DFT results

r²SCAN predicts that Si$_{0.7}$La$_{0.3}$O$_{1.85}$ on a 4H-SiC substrate (remark: a learned potential made the glass) has a gate insulator density ρ$_{ins}$ of 3.564 g/cm³ and an optical dielectric constant of the insulator of 2.716. r²SCAN predicts that Ti$_{0.6}$Y$_{0.4}$O$_{1.8}$ on a ML WS$_2$ substrate (remark: a learned potential made the glass; this method failed its lab check) has a gate insulator density ρ$_{ins}$ of 4.267 g/cm³ and an optical dielectric constant of the insulator of 4.415. r²SCAN gives Be$_{0.6}$Ti$_{0.4}$O$_{1.4}$ on a 4H-SiC substrate (remark: a learned potential made the glass) a gate insulator density ρ$_{ins}$ of 2.994 g/cm³ and an optical dielectric constant of the insulator of 3.833.